Computed values

[r2SCAN meta-GGA] CoGeTe [Pbca]: 3d orbital population per Co atom (occupied states) = 8.0, barycentre of the filled part of the Co 3d band referenced to the valence band edge Ev = -1.58 eV, 4s orbital population per Ge atom (occupied states) = 1.6, barycentre of the filled part of the Ge 4s band referenced to the valence band edge Ev = -8.13 eV, 4p orbital population per Ge atom (occupied states) = 2.6, barycentre of the filled part of the Ge 4p band referenced to the valence band edge Ev = -3.28 eV
[r2SCAN meta-GGA] Ba4Nb2O9 [P321]: mean atomic volume = 17 Å^3/atom
[r2SCAN+U] VxRh1−xO2 (x = 0.5) [Pmma], statistically disordered mixed crystal: mixing energy = 11.0 meV/atom, solid-solution interaction parameter W = 0.132 eV per shared site, net spin moment ms = 0.23 μB per atom, D_calc = 5.95 g/cm³, excess volume over the linear Vegard interpolation between end members = 0.1 %
[r2SCAN meta-GGA] Sr2BN2F [Pnma]: elastic tensor component C11 = 107 GPa, elastic tensor component C12 = 52.1 GPa, elastic tensor component C13 = 70.0 GPa, elastic tensor component C22 = 120 GPa, elastic tensor component C23 = 37.3 GPa, elastic tensor component C33 = 110 GPa
[r2SCAN+rVV10] C15H17N3 [P-1]: hole effective mass along [01−1] = 4.3 m0, mh* at 8° from [1−1−1] = 36 m0
[HSE06 hybrid DFT] KMnP [P4/nmm]: calculated Eg (direct) = 2.05 eV
[r2SCAN+U] Na2Pu2O7 [P21/m]: magnetic moment per atom = 0.0 μB per atom
[HSE06 + SOC] K2NaInP2 [Ibam], conduction electrons: (S²σ/τ)_max at T = 300 K subject to abs(S) ≥ 100 μV/K = 1.7 ×10¹⁰ W/(m K² s), (S²σ/τ)_max at T = 600 K subject to abs(S) ≥ 100 μV/K = 6.1 ×10¹⁰ W/(m K² s)
[r2SCAN meta-GGA] ZnSc4N2S [P-6m2], neutral missing Zn atom (v_Zn), Zn-rich: unrelaxed formation energy E_f = 1.29 eV
[r2SCAN meta-GGA] MgCd3S2Se2 [R3m]: calculated energy gap = 0.6 eV
[r2SCAN meta-GGA] NaLiCr2N4 [I-4]: mean atomic volume = 12 Å^3/atom
[r2SCAN with HSE06 band edges] Ca2Zr3O8 [C2/m], N substitutional on O (N_O), atomic position 4i: 0.1, 0, 0.41: zero-phonon line for electron capture in charge state 0 = 3.32 eV, Franck–Condon relaxation energy on electron trapping by the 0 charge state = 1.33 eV, mean phonon energy ħω for electron capture at q = 0 = 58 meV, lower-bound estimate of the Huang–Rhys parameter S for electron trapping in charge state 0 = 23.1, emission peak energy for radiative electron capture in charge state 0 = 1.99 eV
[r2SCAN with HSE06 band edges] rhombohedral LaAlO3 [R-3c], La self-interstitial (La_i): unpaired electron count at charge +3 = 0.00, unpaired electron count at charge +2 = 1, unpaired electron count at charge 0 = 1
[r2SCAN+SOC] SrCr2C2 [I4/mmm], -1% (001) biaxial strain: magnetic moment per atom = 0.8 μB per atom
[r2SCAN+rVV10] WVTe4 [R3m], in the unit cell of WMoTe4: calculated energy gap = 0.2 eV
[r2SCAN+U+rVV10] Ag5MnCl8 [I-4]: 4d-projected local density of states at the Fermi level per eV per silver atom = 0.67, 3d-projected local density of states at the Fermi level per eV per manganese atom = 0.016, 3p-projected local density of states at the Fermi level per eV per chlorine atom = 0.49
[r2SCAN meta-GGA] YIrGe2 [Immm]: 4p orbital population per Ge atom (occupied states) = 2.8, DOS-weighted average of E − EF over occupied Ge 4p states = -3.50 eV
[RS-DDH] Sr2SSe [P4/mmm], -2.25% biaxial strain in the (110) plane: calculated energy gap = 3.5 eV
[r2SCAN meta-GGA] Y5Ru2In [I4/mcm]: maximum ρλ over the transport axes = 29.3 ×10⁻¹⁶ Ω m², current spin polarization = 2 %
[r2SCAN meta-GGA] CoRhPd2As2 [P-4m2]: principal EFG component Vzz at the As site = -6.71 ×10²¹ V/m², As-site field-gradient asymmetry parameter = 0.04, magnitude of e²qQ/h at the As site = 50.4 MHz, position of the highest-frequency peak in the arsenic NQR spectrum = 25.2 MHz
[r2SCAN+rVV10] Ca3LaSe4 [I4/mmm]: mean atomic volume = 26 Å^3/atom
[r2SCAN+rVV10 shifted to the HSE06 gap] C26H22N2O10S2 [P-1]: long-wavelength refractive index = 1.83, electronic dielectric constant = 3.36, refractive index at 589 nm = 1.92, double refraction at long wavelengths = 0.497, birefringence at a wavelength of 589 nm = 0.633, Abbe value = 11
[r2SCAN meta-GGA] BaRuIrGe2 [I-4m2]: intrinsic resistivity at 300 K = 24 μΩ·cm
[r2SCAN+rVV10] In2RuMoSe6 [P21/c]: D_calc = 6.42 g/cm³, decomposition energy (negative if stable) = 68 meV/atom, cohesive energy (E_coh) = 4.00 eV per atom